formula & space group & case & theory & E$_{f}$ [eV per atom] \\
\hline
Cu$_{2}$Zn$_{0.75}$Fe$_{0.25}$GeSe$_{4}$ & I-42m, #121 & substitutionally disordered alloy & r2SCAN & -0.41 \\